First-principles data

| crystal | space group | theory | result |
|---|---|---|---|
| monoclinic KFePd$_{3}$O$_{8}$ | Cm | DFT-r2SCAN | largest spin moment within a sphere 3.69 μB |
| triclinic Ni$_{5}$(PO$_{4}$)$_{4}$ | P$\bar{1}$ | r2SCAN+U | largest spin moment within a sphere 1.72 μB |
| tetragonal NiRh$_{2}$Cu | I$\bar{4}$m2 | DFT-r2SCAN | largest spin moment within a sphere 0.33 μB |
| cubic NpSi$_{3}$ | Pm$\bar{3}$m | DFT-r2SCAN | largest spin moment within a sphere 3.07 μB |
| La2FeSi3 | Fmmm | DFT-r2SCAN | largest spin moment within a sphere 2.44 μB |
| tetragonal VPd$_{9}$Bi$_{2}$ | P4/mmm | DFT-r2SCAN | largest spin moment within a sphere 1.92 μB |
| triclinic C$_{8}$H$_{5}$Mn$_{2}$NO$_{8}$ | P$\bar{1}$ | r2SCAN+rVV10 | largest spin moment within a sphere 4.22 μB |
| tetragonal SrCo$_{2}$Zn$_{9}$ | I4$_{1}$/amd | DFT-r2SCAN | largest spin moment within a sphere 1.52 μB; mean spin splitting in the top 1 eV of filled states 0.060 eV; mean spin splitting in the bottom 1 eV of empty states 0.085 eV; best other order less best altermagnet 12 meV per magnetic atom |